Computed values

Within DFT (PBEsol), rock-salt strontium selenide [#225] is found to have a unit cell volume (8 atoms) of 239.0 Å³ and a volume per atom of 29.88 Å³.
beta-tridymite silica was studied in DFT (PBEsol), where its unit cell volume (12 atoms) equals 205.5 Å³.